{"formula": "NiCo₂", "sg": "#164", "xc": "vdW-DF2", "cell volume V (3 atoms) [Å³]": 34.91, "volume per atom [Å³]": 11.64}
{"formula": "Ta2Nb5", "sg": "I4/mmm", "xc": "PET-OMAD-S (machine-learned potential)", "cell volume V [Å³]": 246.0, "number of formula units Z": 2}
{"formula": "In₅Zn₂Zr₄", "sg": "#10", "xc": "r2SCAN meta-GGA", "cell volume V [Å³]": 229.4, "number of atoms in the cell": 11}
{"formula": "Cu₂NiBa", "sg": "#160", "xc": "PET-OMat-S (machine-learned potential)", "cell volume V (hexagonal axes, Z = 3) [Å³]": 252.4}